Computed values

Task: estimate the r2SCAN+rVV10 result for amorphous 50ZnO·26GeO<sub>2</sub>·24SnO<sub>2</sub> (remark: a learned potential made the glass).
Answer: density 5.521 g/cm³, Young's modulus 96.379 GPa, mean coordination of the cations 4.708, mean bond length 1.963 Å and formation energy -1.687 eV/atom

Task: estimate the DFT (r2SCAN) result for FeYC<sub>2</sub> (space group Amm2, No. 38).
Answer: density 5.63 g/cm³, energy above competing phases 28 meV/atom, cohesive energy 6.29 eV/atom and states at Fermi level 0.04 per eV per atom

Q: What does DFT (r2SCAN) give for WSi<sub>3</sub> (space group Pm-3n, No. 223)?
A: The density is 8.13 g/cm³, the energy above competing phases is 481 meV/atom, the cohesive energy is 5.25 eV/atom and the states at Fermi level is 0.41 per eV per atom.

Task: estimate the r2SCAN+rVV10 result for amorphous 37In<sub>2</sub>O<sub>3</sub>·32.9SnO<sub>2</sub>·19.2ZnO·11SiO<sub>2</sub> (remark: a learned potential made the glass).
Answer: density 6.33 g/cm³

Q: What does r2SCAN+rVV10 give for LiAlGe6 (space group P-1)?
A: The density is 4.65 g/cm³, the energy above competing phases is 63 meV/atom and the cohesive energy is 3.79 eV/atom.

Task: estimate the DFT (r2SCAN) result for Sb<sub>12</sub>SiO<sub>20</sub> (space group I23, No. 197).
Answer: density 6.13 g/cm³, energy above competing phases 69 meV/atom and cohesive energy 4.27 eV/atom

Q: What does r2SCAN+rVV10 give for amorphous 56.8ZnO·23.5In<sub>2</sub>O<sub>3</sub>·19.8HfO<sub>2</sub> (remark: a learned potential made the glass)?
A: The density is 6.960 g/cm³, the Young's modulus is 112.206 GPa, the mean coordination of the cations is 5.085, the mean bond length is 2.080 Å and the formation energy is -2.085 eV/atom.

Task: estimate the r2SCAN+rVV10 result for Ge5Se6 (space group R-3m).
Answer: density 5.682 g/cm³, mean distance to the nearest neighbour 2.628 Å, lattice constant a 3.829 Å, lattice constant c 57.78 Å and mean distance from the Ge site to its 6 nearest neighbours 2.761 Å